Computed values

We ran PET-OMat-S (machine-learned potential) on MgMnTe2 (P-3m1) (remark: not the ground state) and found that its volume of the conventional unit cell is 103.2 Å³ and its number of atoms in the cell is 4.

We ran r²SCAN+rVV10 on YAgSe2 (P-421m) and found that its unit cell volume (Z = 2) is 193.3 Å³.

When SmNiFeSn2 (I-4m2) is calculated with MACE-MPA-0 (machine-learned potential), the unit cell volume is 205.7 Å³ and the number of formula units Z is 2.

When Ta2Bi2O (P1) is calculated with r²SCAN+rVV10, the cell volume V is 1851 Å³ and the number of formula units Z is 16.

When CuMnF4 (P21) is calculated with r²SCAN+U, the conventional cell volume (12 atoms) is 135.4 Å³.

When ZrSSe (P63mc) is calculated with PBE+D3(BJ), the unit cell volume (Z = 2) is 136.8 Å³.

We ran rSCAN on GeSi5 (C222) and found that its cell volume V is 493.0 Å³, its number of formula units Z is 4 and its volume per atom is 20.54 Å³.

When Mg8AuGa2 (C2/m) is calculated with r2SCAN, the unit-cell volume (Z = 2) is 441.8 Å³ and the volume per atom is 20.08 Å³.

We ran LDA on Cu2Au3Ge (Cmmm) and found that its unit cell volume (12 atoms) is 178.9 Å³.

When Cr2PdCu (P4/mmm) is calculated with PET-OMat-S (machine-learned potential), the conventional cell volume (Z = 1) is 50.32 Å³ and the volume per atom is 12.58 Å³.

When La5Mg (P4/mmm) is calculated with r2SCAN, the unit cell volume (6 atoms) is 218.2 Å³.

We ran r²SCAN+rVV10 on SrCaGa6 (Pmm2) and found that its unit-cell volume is 341.8 Å³ and its number of formula units Z is 2.

When C5H11N13O7 (P-1) is calculated with r²SCAN+rVV10, the conventional cell volume (Z = 2) is 635.0 Å³.

We ran PBE on BaHgO2 (R-3m) and found that its cell volume (hexagonal axes, Z = 3) is 300.1 Å³.

When WNi3Zn2 (P4/mmm) is calculated with AM05, the cell volume is 71.65 Å³ and the number of formula units Z is 1.

We ran PBEsol on Zr12Ir2TeSe3 (P-6) and found that its conventional cell volume is 357.6 Å³ and its number of formula units Z is 1.

We ran r2SCAN on Mg2Rh5P3 (Cmc21) and found that its cell volume V (40 atoms) is 564.8 Å³ and its volume per atom is 14.12 Å³.

We ran PET-OMAD-S (machine-learned potential) on TlBiSe2 (C2/m) and found that its cell volume V is 228.9 Å³ and its number of formula units Z is 2.

When HfZrCSi (Pmc21) is calculated with r2SCAN, the unit cell volume (Z = 2) is 115.0 Å³ and the volume per atom is 14.38 Å³.

We ran EAM (force field) on FeCoPt6Ni4 (I4/mmm) and found that its unit-cell volume (24 atoms) is 304.5 Å³ and its volume per atom is 12.69 Å³.

When MgZrIrNi (F-43m) is calculated with PBEsol, the unit cell volume is 248.5 Å³ and the number of atoms in the cell is 16.

We ran PBE+U on V3O5F (Pc) and found that its cell volume V (18 atoms) is 193.5 Å³.

When Co3Sn3As4 (P21/c) is calculated with r²SCAN+rVV10, the unit cell volume is 1408 Å³ and the number of atoms in the cell is 80.

When Fe5Ru4Si3 (Imm2) is calculated with PBEsol, the unit cell volume (24 atoms) is 285.1 Å³.

We ran TM on LaSiO (R-3m) and found that its conventional cell volume (hexagonal axes) is 357.6 Å³ and its number of formula units Z is 6.

When BiSb3Se3Te3 (Cm) is calculated with PET-OMAD-S+D3(BJ) (machine-learned potential), the unit cell volume is 554.6 Å³ and the number of formula units Z is 2.

We ran r2SCAN on Sr11P6O2 (Ibam) and found that its unit cell volume (Z = 4) is 2125 Å³.

When platinum diarsenide (PtAs2) (I4/mmm) is calculated with PBE+D3(BJ), the unit-cell volume is 104.4 Å³ and the number of atoms in the cell is 6.

We ran r2SCAN on Cd2SiGeAs4 (I-4) and found that its unit cell volume is 394.3 Å³ and its number of formula units Z is 2.

When VMoF6 (R-3) is calculated with HSE06, the cell volume V (hexagonal axes, 24 atoms) is 337.2 Å³.

We ran r2SCAN on SrCoSi3 (I4mm) and found that its conventional cell volume is 167.8 Å³ and its number of atoms in the cell is 10.

We ran r²SCAN+U on TlFeCrF6 (I-4m2) and found that its unit cell volume (18 atoms) is 261.5 Å³ and its volume per atom is 14.53 Å³.